Computed values

crystal	space group	method	result
orthorhombic HfCoNiPt intermetallic	Pmmm, orthorhombic	r2SCAN + SOC	orbital moment μL of Hf for b-axis magnetisation -0.009 μB; orbital moment μL of Ni for b-axis magnetisation 0.005 μB; orbital moment μL of Pt for b-axis magnetisation 0.026 μB; Co orbital moment for magnetization along the c axis 0.060 μB
tetragonal Fe₃Co intermetallic	I4/mmm, tetragonal	r2SCAN + SOC	Co orbital moment for magnetization along the c axis 0.068 μB; orbital moment per Co atom (M ∥ a) 0.066 μB
YTiCo4	F-43m	r2SCAN + SOC	orbital moment per Y atom (M ∥ a) -0.009 μB; orbital moment per Ti atom (M ∥ a) -0.032 μB; orbital moment per Co atom (M ∥ a) 0.075 μB
orthorhombic NiPd₄Ag₂ intermetallic	Cmmm, orthorhombic	r2SCAN + SOC	Ni orbital moment for magnetization along the c axis 0.065 μB; orbital moment per Ni atom (M ∥ a) 0.065 μB
K2LiVAs2	Ibam	r2SCAN + SOC	V orbital moment for magnetization along the c axis -0.044 μB; orbital moment per V atom (M ∥ a) -0.027 μB
tetragonal Sc₃Co₂Cu intermetallic	P4/mmm, tetragonal	r2SCAN + SOC	Co orbital moment for magnetization along the c axis 0.042 μB; Cu orbital moment for magnetization along the c axis 0.001 μB; orbital moment per Co atom (M ∥ a) 0.043 μB; orbital moment per Cu atom (M ∥ a) 0.004 μB
VPd2Au	Pmmm	r2SCAN + SOC	Au orbital moment for magnetization along the c axis 0.017 μB
rhombohedral V₃Mn₃Si₂ (vanadium manganese silicide)	R32, rhombohedral	r2SCAN + SOC	V orbital moment for magnetization along the c axis -0.012 μB; orbital moment per V atom (M ∥ a) -0.011 μB
Mn2CrSi	Fm-3m	r2SCAN + SOC	orbital moment per Mn atom (M ∥ a) 0.014 μB; orbital moment per Cr atom (M ∥ a) -0.018 μB
tetragonal VPd₂Pt₉ intermetallic	P4/mmm, tetragonal	r2SCAN + SOC	V orbital moment for magnetization along the c axis 0.079 μB; orbital moment per V atom (M ∥ a) 0.077 μB
cubic NbMnRhGa intermetallic	F-43m, cubic	r2SCAN + SOC	orbital moment per Rh atom (M ∥ a) -0.005 μB
orthorhombic TaMnB₃ (tantalum manganese boride)	Cmcm, orthorhombic	r2SCAN + SOC	orbital moment per Ta atom (M ∥ a) -0.003 μB; orbital moment per Mn atom (M ∥ a) 0.037 μB
Fe2Ni	Cmcm	r2SCAN + SOC	orbital moment per Ni atom (M ∥ a) 0.054 μB; orbital moment μL of Ni for b-axis magnetisation 0.054 μB
Y2TiCo2	Immm	r2SCAN + SOC	Y orbital moment for magnetization along the c axis -0.002 μB; Co orbital moment for magnetization along the c axis 0.044 μB; orbital moment μL of Co for b-axis magnetisation 0.048 μB
monoclinic BaLaMnSnO₆	Cm, monoclinic	r2SCAN + SOC	orbital contribution to the Mn magnetic moment with spins oriented along [0.79 0 1] -0.025 μB
orthorhombic Ti₆Mn₅Co intermetallic	Immm, orthorhombic	r2SCAN + SOC	orbital moment per Co atom (M ∥ a) 0.040 μB